Task: estimate the HSE06 result for Mn3B4 (space group C2/m) (remark: another spin order may be lower).
Answer: net magnetic moment 8.86 μB per formula unit